- Pt4Te4SSe3 in Cm, on the lattice of Sn4Te4SSe3: rVV10 lowest optical phonon at the zone centre (negative if imaginary) 65.10 cm⁻¹
- germanium(IV) sulfide in Pna2₁: r2SCAN lowest optical phonon at the zone centre (negative if imaginary) 69.53 cm⁻¹, mean lattice thermal conductivity at 300 K 3.555 W/(m K), mean lattice thermal conductivity at 300 K with a single isotope of each element 3.606 W/(m K)
- SrTlO₆I in P312: r2SCAN lowest optical phonon at the zone centre (negative if imaginary) 56.26 cm⁻¹, mean electronic relative permittivity 3.543, long-wavelength refractive index (mean over directions) 1.882
- CrW₂ in C2/m, lattice fixed to that of VW₂: r2SCAN lowest optical phonon at the zone centre (negative if imaginary) 118.2 cm⁻¹
- AuAgSb in F4̄3m: PET-MAD-S 1.6 (machine-learned potential) lowest optical phonon at the zone centre (negative if imaginary) 100.7 cm⁻¹
- Ta₇Pt in I4/mmm, -0.5% [100] uniaxial strain: r2SCAN lowest optical phonon at the zone centre (negative if imaginary) 101.1 cm⁻¹
- Au₂Ga₂SSe₃ in C2: r2SCAN (remark: doubtful: this method may have relaxed the cell to another structure than the given one) lowest optical phonon at the zone centre (negative if imaginary) 41.69 cm⁻¹
- nickel diselenide in P3̄m1, biaxial ε_∥ = +2.4%, (0001) plane: vdW-DF-cx lowest optical phonon at the zone centre (negative if imaginary) 116.2 cm⁻¹
- TaV₄Mo in Cmmm: PBEsol lowest optical phonon at the zone centre (negative if imaginary) 137.9 cm⁻¹
- Sn₂Zn₃SeTe₄ in R3̄m: r2SCAN+rVV10 lowest optical phonon at the zone centre (negative if imaginary) 26.03 cm⁻¹
- YScAuAg in P4mm: PBEsol lowest optical phonon at the zone centre (negative if imaginary) 73.97 cm⁻¹, resistivity from phonons at 300 K (along c) 45.64 μΩ cm, electron-phonon coupling constant λ 0.495, electrons' mean free path at 300 K 4.154 nm
- Hf₂Mn₃Fe in R3̄m: SevenNet-l3i5 (machine-learned potential) lowest optical phonon at the zone centre (negative if imaginary) 98.68 cm⁻¹
- sodium fluorotitanate in P6̄2m: PET-MAD-S 1.6 (machine-learned potential) lowest optical phonon at the zone centre (negative if imaginary) 78.22 cm⁻¹
- B₂PAs in P4̄m2: r2SCAN+D3(BJ)-ATM lowest optical phonon at the zone centre (negative if imaginary) 260.6 cm⁻¹, mean electronic relative permittivity 9.062, long-wavelength refractive index (mean over directions) 3.010
- Au₂TiAl in Fm3̄m, lattice fixed to that of Zr₂TiAl: r2SCAN lowest optical phonon at the zone centre (negative if imaginary) 16.72 cm⁻¹
- nitrogen in C2/c, external pressure of 4 GPa: r2SCAN+D3(BJ) lowest optical phonon at the zone centre (negative if imaginary) 105.2 cm⁻¹
- CdZn₃O₄ in P4̄m2: PBEsol lowest optical phonon at the zone centre (negative if imaginary) 62.26 cm⁻¹
- Y₁₀CuAu in I4/mmm: PBEsol lowest optical phonon at the zone centre (negative if imaginary) 44.41 cm⁻¹
- VMnFeSn in F4̄3m, lattice fixed to that of TaMnFeSn: PET-OMat-S (machine-learned potential) lowest optical phonon at the zone centre (negative if imaginary) 109.5 cm⁻¹
- Al₃NSb₂ in I4̄m2: PBEsol lowest optical phonon at the zone centre (negative if imaginary) 39.91 cm⁻¹
- Fe₅NiGa₂ in I4/mmm, -3% (100) biaxial strain, out-of-plane dimension fixed: PBEsol lowest optical phonon at the zone centre (negative if imaginary) 123.8 cm⁻¹
- ScAu₅ in P6̄2m: HSE06 lowest optical phonon at the zone centre (negative if imaginary) 49.81 cm⁻¹
- IrGe₂ in Fm3̄m: MACE-MPA-0 (machine-learned potential) lowest optical phonon at the zone centre (negative if imaginary) 153.9 cm⁻¹
- Cs2KMoBrF5 in I4mm: CHGNet 0.3.0+D3(BJ) (machine-learned potential) lowest optical phonon at the zone centre (negative if imaginary) 34.20 cm⁻¹
- SiGe₄C in P3m1, external pressure of 6 GPa: LDA lowest optical phonon at the zone centre (negative if imaginary) 62.21 cm⁻¹
- LaPdMnGe₂ in I4̄m2, external pressure of 5 GPa: HSE06 lowest optical phonon at the zone centre (negative if imaginary) 89.73 cm⁻¹
- V₃In in Cmmm: HSE12s lowest optical phonon at the zone centre (negative if imaginary) 69.92 cm⁻¹
- Ca2TlIO6 in R3: r2SCAN lowest optical phonon at the zone centre (negative if imaginary) 66.05 cm⁻¹
- W₅Mo₄ in I4/mmm, biaxial ε_∥ = -2%, (100) plane: PBEsol lowest optical phonon at the zone centre (negative if imaginary) 123.5 cm⁻¹
- SrPdH₄ in Immm, [001], [100] shear strain component = +1.5%: HSEsol lowest optical phonon at the zone centre (negative if imaginary) 109.9 cm⁻¹
- RbNaMgCl4 in I4mm: PBEsol lowest optical phonon at the zone centre (negative if imaginary) -69.66 cm⁻¹, mean electronic relative permittivity 2.653, long-wavelength refractive index (mean over directions) 1.629, birefringence (extraordinary less ordinary index) -0.009
- Si3Se4 in Pbam, -1.6% uniaxial strain along [010]: r2SCAN lowest optical phonon at the zone centre (negative if imaginary) 39.31 cm⁻¹